Computed values

formula & space group & method & remark & result \\
\hline
CsLaS2 & R-3m & r2SCAN meta-GGA & - & conventional cell volume (hexagonal axes) 394.5 Å³; number of formula units Z 3 \\
HfSn3O8 & P2 & r2SCAN meta-GGA & - & conventional cell volume 143.8 Å³; number of formula units Z 1 \\
SrCoF5 & P21/c & r2SCAN meta-GGA & - & conventional cell volume (56 atoms) 734.7 Å³ \\
HfTaPd6 & P4/mmm & r2SCAN meta-GGA & - & conventional cell volume 124.1 Å³; number of formula units Z 1; volume per atom 15.51 Å³ \\
Ti2CSi & Pmmn & DFT (PBE) & - & conventional cell volume (8 atoms) 106.5 Å³ \\
312 MAX phase Ti3GeC2 & - & BLYP & - & conventional cell volume (12 atoms) 154.3 Å³ \\
Ge2Si & P3m1 & DFT (PBE) & - & conventional cell volume (Z = 2) 135.1 Å³ \\
Ta2VGeSi5 & C2 & r2SCAN meta-GGA & - & conventional cell volume (Z = 2) 254.1 Å³ \\
Sc3RuGa3Ge2 & P-62m & r2SCAN meta-GGA & - & conventional cell volume (9 atoms) 156.2 Å³; volume per atom 17.36 Å³ \\
Al2TaNbO8 & Cm & DFT (PBE) & - & conventional cell volume 290.3 Å³; number of formula units Z 2 \\
IrB2 (iridium diboride) & Pmmn & DFT (PBEsol) & - & conventional cell volume (6 atoms) 56.66 Å³ \\
Sr2FeZrO6 & Fm-3m & r²SCAN+U & - & conventional cell volume (Z = 4) 509.6 Å³; volume per atom 12.74 Å³ \\
TaSTe & F-43m & DFT (PBE) & - & conventional cell volume 1202 Å³; number of atoms in the cell 48 \\
Rb3BiO4 & P2/c & DFT (PBE) & - & conventional cell volume 326.9 Å³; number of formula units Z 2 \\
Sb3As5Te6 & Pm & DFT-LDA & doubtful: it relaxed to a cell whose proportions differ from the given one's by over 8% & conventional cell volume (Z = 1) 377.9 Å³ \\
BiCuTeBr2 & P-3m1 & HSEsol & - & conventional cell volume (10 atoms) 304.3 Å³ \\
InGa2N2As & Imm2 & PET-MAD-S 1.6 (machine-learned potential) & - & conventional cell volume 191.5 Å³; number of atoms in the cell 12 \\
BaCoO2H & P4/mmm & SCAN+rVV10 & - & conventional cell volume 58.63 Å³; number of atoms in the cell 5 \\
ThOTe & P4/nmm & SevenNet-l3i5 (machine-learned potential) & - & conventional cell volume 132.1 Å³; number of formula units Z 2; volume per atom 22.02 Å³ \\
Pt15AgSi8 & I-4m2 & r2SCAN meta-GGA & - & conventional cell volume 748.3 Å³; number of atoms in the cell 48 \\
NaRuAs & P4/nmm & r2SCAN meta-GGA & - & conventional cell volume (Z = 2) 114.2 Å³ \\
LiCrGe2O6 & P21/c & RPBE & - & conventional cell volume 466.0 Å³; number of formula units Z 4 \\
NpNi2Si2 & I4/mmm & r2SCAN meta-GGA & not the ground state & conventional cell volume 149.1 Å³; number of atoms in the cell 10 \\
D022 niobium trialuminide & - & PET-OMAD-S (machine-learned potential) & - & conventional cell volume (Z = 2) 125.2 Å³; volume per atom 15.66 Å³ \\